rhombohedral O12 Th1 Tl2 U3 (R-3m) by r²SCAN => m* of holes parallel to the (001) plane 2.4 m_0, c-axis hole mass m<sub>h</sub>,c 4.6 m_0